Task: estimate the AMSET without the carriers' screening of phonons (r²SCAN's bands fitted to HSE06's, with spin-orbit coupling) result for tetragonal Ag2BeSiTe4 in I-4, tetragonal (temperature: 600, bands: hse06, carriers: electrons, doping: 19).
Answer: thermoelectric power from AMSET for 10¹⁹ electrons/cm³ at 600 K -323 μV K⁻¹

Task: estimate the AMSET without the carriers' screening of phonons (r²SCAN's bands fitted to HSE06's, with spin-orbit coupling) result for tetragonal ordered GaSb0.75As0.25 in I-42m, tetragonal.
Answer: thermoelectric power from AMSET for 10¹⁹ electrons/cm³ at 600 K -222 μV K⁻¹ and polar optical phonon scattering rate of electrons in the pure crystal at 600 K 8.2 per ps

Task: estimate the AMSET without the carriers' screening of phonons (r²SCAN's bands fitted to HSE06's, with spin-orbit coupling) result for MgZn4Se5 in I-4 (temperature: 600, bands: hse06, carriers: electrons, doping: 19).
Answer: thermoelectric power from AMSET for 10¹⁹ electrons/cm³ at 600 K -164 μV K⁻¹, maximum n-type power factor at 600 K (AMSET) 3.9 μW/(cm K²), n-type PF_max at 600 K (AMSET, best axis) 4.0 μW/(cm K²), thermoelectric power factor (PF) anisotropy ratio, best/worst axis, with electron doping optimised for the best axis (AMSET, T = 600 K) 1.0 and maximum figure of merit zT under electron doping at 600 K using an assumed lattice thermal conductivity 0.20

Q: What does AMSET without the carriers' screening of phonons (r²SCAN's bands fitted to HSE06's, with spin-orbit coupling) give for trigonal CsNaSn2Sb2 (cesium sodium tin antimonide) in P3m1, trigonal (temperature: 600, bands: hse06, carriers: electrons, doping: 19)?
A: The thermoelectric power from AMSET for 10¹⁹ electrons/cm³ at 600 K is -365 μV K⁻¹, the maximum n-type power factor at 600 K (AMSET) is 37.4 μW/(cm K²), the n-type PF_max at 600 K (AMSET, best axis) is 48.9 μW/(cm K²), the thermoelectric power factor (PF) anisotropy ratio, best/worst axis, with electron doping optimised for the best axis (AMSET, T = 600 K) is 3.4 and the maximum figure of merit zT under electron doping at 600 K using an assumed lattice thermal conductivity is 1.21.